According to LDA, AlMo2TiC2 (P63/mmc) (remark: doubtful: it includes the strain energy of another functional's geometry) has an energy of formation of -0.54 eV/atom.
In experiments on VO(PO4) (phase not stated), the formation enthalpy is -1658.5 kJ/mol, or -2.4556 eV/atom (298 K). At the r2SCAN level, ε-vanadyl phosphate (Cc) shows an energy of formation of -2.43 eV/atom.
At the r²SCAN+rVV10 level, W2VSe4Te2 (P3m1) shows an energy of formation of -0.49 eV/atom.
Experiment gives MnS (Fm-3m) a formation enthalpy of -48.8 kcal/mol (green, I). According to r²SCAN+rVV10, rock-salt manganese sulfide has an energy of formation of -1.09 eV/atom.